Calculated properties

We ran hybrid DFT (HSE06) on Ag substituting for Cd in Li₂CdSiS₄ in Pmn2₁ (remark: further charges may be stable) and found that its transition level above valence band (+1/0) is 0.40 eV, its transition level below conduction band (+1/0) is 3.47 eV, its transition level above valence band (0/-1) is 0.87 eV and its transition level below conduction band (0/-1) is 3.00 eV.

When a Ca–Ge defect pair (Ca_{Zr}–Ge_{Zr}) in monoclinic ZrO₂ in P2₁/c is calculated with PBE0, the binding energy (positive if they attract) (Ca_Zr(-2) + Ge_Zr(0) → Ca_Zr–Ge_Zr(-2)) is 0.42 eV and the binding energy (positive if they attract) (Ca_Zr(-2) + Ge_Zr(-2) → Ca_Zr–Ge_Zr(-4)) is -0.45 eV.

When Fr₂TlCuBr₆ in Fm3̄m is calculated with r²SCAN+rVV10, the formation energy is -1.19 eV/atom.

When Sr₂CoCuP₂ in P6̄m2 is calculated with DFT (r2SCAN), the plasma frequency is 0.30 eV, the rms Fermi velocity is 1.46 ×10⁵ m/s, the resistivity times mean free path is 876 ×10⁻¹⁶ Ω m², the lowest plasma frequency is 0.18 eV, the highest plasma frequency is 0.34 eV and the resistivity times mean free path along best axis is 683 ×10⁻¹⁶ Ω m².

When K₂Tl₃NpS₆ in C2/m is calculated with r²SCAN+rVV10, the nearest neighbours (Np–S) is 2.49 Å, the nearest neighbours (Tl–S) is 2.96 Å and the nearest neighbours (K–S) is 3.10 Å.

When Bi₂FeSbO₈ in Cmmm is calculated with r²SCAN+U (remark: has imaginary modes), the most imaginary phonon frequency is -236 cm-1.

We ran DFT (r2SCAN) on Cs₂KTlPb₂(CO₃)₂AtF₃ in P6̄m2 and found that its volume is 21.7 Å³/atom.

When Rb₂TlNpSe₄ in P2/m is calculated with r²SCAN+rVV10, the largest spin moment within a sphere is 3.43 μB.